compound & symmetry & system & functional & remark & result \\
\hline
Cu$_{2}$CdSnSe$_{2}$S$_{2}$ & C2, no. 5 & conduction-band electrons & r2SCAN + spin-orbit coupling & The undoped crystal's own electrons and holes change the coefficient by 10 μV/K or more up to 10¹⁸ per cm³ at 600 K and up to 10¹⁹ at 900 K, and the second set's often at heavier doping and lower temperature too. Those values hang on the gap, and on giving electrons and holes the same relaxation time. r2SCAN usually makes a gap too narrow. HSE06 gives these bands a gap of 0.83 eV & Seebeck coefficient S at T = 300 K and doping concentration 1e+18 cm⁻³ -132 uV/K; Seebeck coefficient S at T = 300 K and doping concentration 1e+19 cm⁻³ -57 uV/K \\
K$_{3}$SiF$_{7}$ & P4/mbm, no. 127 & positive charge carriers (holes) & r2SCAN + spin-orbit coupling & The holes are so heavy that they may hop rather than move in bands, which the calculation assumes & Seebeck coefficient S at T = 300 K and doping concentration 1e+18 cm⁻³ 854 uV/K; Seebeck coefficient S at T = 300 K and doping concentration 1e+19 cm⁻³ 656 uV/K; Seebeck coefficient S at T = 300 K and doping concentration 1e+20 cm⁻³ 457 uV/K; Seebeck coefficient S at T = 300 K and doping concentration 1e+21 cm⁻³ 258 uV/K \\
NbSbO4 & Pnna & holes & HSE06 + spin-orbit coupling & - & Seebeck coefficient S at T = 300 K and doping concentration 1e+18 cm⁻³ 666 uV/K; Seebeck coefficient S at T = 300 K and doping concentration 1e+19 cm⁻³ 467 uV/K; Seebeck coefficient S at T = 300 K and doping concentration 1e+20 cm⁻³ 269 uV/K; Seebeck coefficient S at T = 300 K and doping concentration 1e+21 cm⁻³ 86 uV/K \\
Y$_{2}$ZnPtO$_{6}$ & P2$_{1}$/c, no. 14 & conduction-band electrons & r2SCAN + spin-orbit coupling & - & Seebeck coefficient S at T = 300 K and doping concentration 1e+18 cm⁻³ -644 uV/K; Seebeck coefficient S at T = 300 K and doping concentration 1e+19 cm⁻³ -446 uV/K; Seebeck coefficient S at T = 300 K and doping concentration 1e+20 cm⁻³ -252 uV/K; Seebeck coefficient S at T = 300 K and doping concentration 1e+21 cm⁻³ -91 uV/K \\
Sr$_{3}$Rh$_{8}$B$_{6}$ & Fmmm, no. 69 & conduction-band electrons & r2SCAN + spin-orbit coupling & The undoped crystal's own electrons and holes change the coefficient by 10 μV/K or more up to 10²¹ per cm³ at 300 K, up to 10²¹ at 600 K and up to 10²¹ at 900 K, and the second set's often at heavier doping and lower temperature too. Those values, of which some even have their sign reversed, hang on the overlap, and on giving electrons and holes the same relaxation time. r2SCAN can close a real gap. HSE06 gives these bands no gap & Seebeck coefficient S at T = 300 K and doping concentration 1e+18 cm⁻³ 2 uV/K; Seebeck coefficient S at T = 300 K and doping concentration 1e+19 cm⁻³ 2 uV/K; Seebeck coefficient S at T = 300 K and doping concentration 1e+20 cm⁻³ 3 uV/K; Seebeck coefficient S at T = 300 K and doping concentration 1e+21 cm⁻³ 6 uV/K \\
Ba$_{3}$Ge$_{6}$O$_{9}$N$_{4}$ & P3, no. 143 & conduction-band electrons & r2SCAN + spin-orbit coupling & - & Seebeck coefficient S at T = 300 K and doping concentration 1e+18 cm⁻³ -375 uV/K; Seebeck coefficient S at T = 300 K and doping concentration 1e+19 cm⁻³ -187 uV/K; Seebeck coefficient S at T = 300 K and doping concentration 1e+20 cm⁻³ -57 uV/K \\
Ba2TiO4 & I4/mmm & holes & r2SCAN + spin-orbit coupling & - & Seebeck coefficient S at T = 300 K and doping concentration 1e+18 cm⁻³ 660 uV/K; Seebeck coefficient S at T = 300 K and doping concentration 1e+19 cm⁻³ 462 uV/K; Seebeck coefficient S at T = 300 K and doping concentration 1e+20 cm⁻³ 268 uV/K; Seebeck coefficient S at T = 300 K and doping concentration 1e+21 cm⁻³ 106 uV/K \\
cubic double perovskite Sr$_{2}$GaSbO$_{6}$ & - & positive charge carriers (holes) & r2SCAN + spin-orbit coupling & - & Seebeck coefficient S at T = 300 K and doping concentration 1e+18 cm⁻³ 711 uV/K; Seebeck coefficient S at T = 300 K and doping concentration 1e+19 cm⁻³ 513 uV/K; Seebeck coefficient S at T = 300 K and doping concentration 1e+20 cm⁻³ 318 uV/K; Seebeck coefficient S at T = 300 K and doping concentration 1e+21 cm⁻³ 142 uV/K \\